Calculated properties

Task: estimate the r2SCAN+rVV10 result for BiSbTeS2 [R-3m].
Answer: lowest zone-centre optical mode frequency 16 cm-1, highest Γ-point phonon frequency including LO–TO splitting 253 cm-1 and mean polar phonon frequency 92 cm-1